formula	space group	system	theory	maximum distance from Zn to its first-shell neighbors [angstrom]	mean strain normal to the load axis [%]
orthorhombic TlInZnSiTe4	I222	+0.5% strain applied along the [100] axis	hybrid DFT (HSE06)	2.696	-0.130